Calculated properties

HSE06 run on Ge1 Li2 S2 Se2 Sr1 (Fmm2) finished: lowest optical phonon at the zone centre (negative if imaginary) = 83.25 cm⁻¹